triclinic C20H20I3N4O2Re (P-1)
functional: HSE06
computed band gap: 2.69 eV

orthorhombic AlGaS2Se (Cmc21)
functional: HSE06+D3(BJ)
computed band gap: 3.16 eV

C2H7ClN4S (P21/c)
functional: r2SCAN+rVV10
computed band gap: 3.14 eV

rhombohedral H6PdSr (R-3m), uniaxial [0001] strain of -1.5%
functional: OFR2
computed band gap: 1.93 eV

CaBeBCN (Fmmm)
functional: r2SCAN
computed band gap: 0.83 eV

Fe4CoSiB2 (I4/mcm)
functional: r2SCAN
computed band gap: 0.00 eV

orthorhombic In9Rh4Zr11 (Cmmm)
functional: r2SCAN
computed band gap: 0.00 eV

triclinic C8H23AgN2O5 (P-1)
functional: HSE06
computed band gap: 5.12 eV

orthorhombic P2Ru4Zn (Pnma)
functional: HSE06
computed band gap: 0.00 eV

cubic CdSe (F-43m), under biaxial strain of +1.6% in the (110) plane
functional: GW (G0W0 from HSE06)
computed band gap: 1.70 eV
experimental value: unstrained CdSe (sphalerite, F-43m): band gap = 1.7 eV (300 K, direct)

orthorhombic AsCuS2 (Pnma)
functional: HSE06
computed band gap: 1.05 eV

trigonal Cl9Cr2KRb3 (P-3m1)
functional: HSE06
computed band gap: 0.55 eV

monoclinic BeSeTe3Zn3 (010) surface (Cm), d_slab = 10.3 Å
functional: HSE06
computed band gap: 2.74 eV

tetragonal Li2MgO4Si (I-4)
functional: HSE06
computed band gap: 6.82 eV

cubic AsAuSb (P213)
functional: r2SCAN+rVV10
computed band gap: 0.00 eV

triclinic C20H16Cd2N10O16 (P-1)
functional: HSE06
computed band gap: 3.05 eV

orthorhombic MoPt4Ta (Pmmm)
functional: HSE06
computed band gap: 0.00 eV

rhombohedral Mg2O6ScTa (R3)
functional: r2SCAN
computed band gap: 4.94 eV

monoclinic GaO4V (P21/c)
functional: HSE06
computed band gap: 5.07 eV

TaMoSSe3 (P3m1)
functional: rVV10
computed band gap: 0.00 eV

hexagonal Ca2P2Zn (P63/mmc)
functional: HSE06
computed band gap: 1.18 eV

KBi3O4I2 (Amm2)
functional: HSE06
computed band gap: 2.66 eV

monoclinic As4S7Sn (P21/m)
functional: HSE06
computed band gap: 0.49 eV

monoclinic BaO8P2V (C2/m)
functional: HSE06
computed band gap: 3.08 eV

rhombohedral BiCd2O6Y (R3)
functional: r2SCAN+rVV10
computed band gap: 1.64 eV

tetragonal NiPtRh2 (I4/mmm)
functional: HSE06
computed band gap: 0.00 eV

tetragonal Al8Au4SiSr (I4/mmm)
functional: r2SCAN
computed band gap: 0.00 eV

cubic C5Sn3 (P-43m)
functional: HSE06
remark: doubtful
computed band gap: 0.35 eV

trigonal S5SeSn3 (P3m1), under biaxial strain of +0.75% in the (0001) plane
functional: mTASK
computed band gap: 1.80 eV

rhombohedral Ga7P6Sb (R3m)
functional: mBEEF
computed band gap: 0.24 eV

orthorhombic InO4V (Cmcm), under biaxial strain of -1.5% in the (100) plane
functional: PBEsol
computed band gap: 3.12 eV

AlB2-type YB2 (P6/mmm), (10-11) surface, 11.4 Å film
functional: HSE06
computed band gap: 0.00 eV
experimental value: bulk YB2 (P6/mmm): band gap = 0 eV (metallic, no gap)